Crystal  Symmetry  Functional  Remark  Result
tetragonal Ba₂LiAg₃In₄  No. 115  DFT-r2SCAN  -  cell volume V 270.5 Å³; number of atoms in the cell 10
orthorhombic Fe₂Ni  No. 71  DFT-r2SCAN  doubtful: it relaxed to a cell whose proportions differ from the given one's by over 8%  conventional cell volume (Z = 2) 69.16 Å³
glaserite-type K₃Na(SeO₄)₂  No. 164  DFT-r2SCAN  -  unit-cell volume 220.9 Å³; number of atoms in the cell 14
β-Ga₂Se₃  -  DFT-PBE  -  unit cell volume 525.0 Å³; number of formula units Z 4
tetragonal Cs₂TlIBr₂  No. 139  r2SCAN+rVV10  -  volume of the conventional unit cell (12 atoms) 543.0 Å³
orthorhombic Li₂MnS₂  No. 72  DFT-r2SCAN  -  conventional cell volume (20 atoms) 348.4 Å³
tetragonal InAuSb₂  No. 115  DFT-PBEsol  -  conventional cell volume 249.2 Å³; number of formula units Z 2; volume per atom 31.15 Å³
tetragonal Ti₂MoN₃  No. 139  DFT-PBE  -  volume of the conventional unit cell (Z = 2) 117.5 Å³
orthorhombic Co₃Pt₅  No. 65  DFT-r2SCAN  -  volume of the unit cell (16 atoms) 224.2 Å³; volume per atom 14.01 Å³
tetragonal Au₃Ag  No. 139  r2SCAN+D3(BJ)  -  volume of the unit cell 136.9 Å³; number of formula units Z 2
orthorhombic V₂Co₃Rh₃  No. 47  DFT-r2SCAN  -  volume of the conventional unit cell (Z = 1) 99.84 Å³
tetragonal Dy₃Y₂Pd₂Pb  No. 108  DFT-r2SCAN  -  unit cell volume 829.4 Å³; number of atoms in the cell 32
BaZn3O4  P21  DFT-r2SCAN  -  unit-cell volume (80 atoms) 1124 Å³
trigonal Al₃B₃Sb₄As₂  No. 156  DFT-PBEsol  -  conventional cell volume 257.4 Å³; number of atoms in the cell 12
trigonal CdPbTe₂  No. 156  revPBE  -  unit-cell volume 174.7 Å³; number of formula units Z 1
farringtonite Mg3(PO4)2  P21/c  BEEF-vdW  -  unit-cell volume (26 atoms) 331.8 Å³
BaPd2As2  P4/mmm  DFT-PBE  -  volume of the conventional unit cell (5 atoms) 112.4 Å³
Ti3RuRh2  P4/mmm  r2SCAN+rVV10  -  cell volume V (6 atoms) 86.97 Å³
orthorhombic Sr₂HfTiO₆  No. 25  DFT-PBEsol  -  volume of the conventional unit cell 130.4 Å³; number of formula units Z 1
rhombohedral PdCu  No. 166  DFT-HSE06  -  cell volume V (hexagonal axes) 81.07 Å³; number of atoms in the cell 6
trigonal AgSbSeTe  No. 156  DFT-PBE  -  cell volume V 107.5 Å³; number of formula units Z 1
SrCa2LaRh  P4/mmm  r2SCAN+rVV10  -  volume of the conventional unit cell 182.6 Å³; number of formula units Z 1
Ga3As2Sb  Immm  DFT-PBEsol  -  volume of the unit cell 241.8 Å³; number of formula units Z 2
cubic Li₃NbO₄  No. 215  DFT-HSE06  -  volume of the unit cell 90.80 Å³; number of formula units Z 1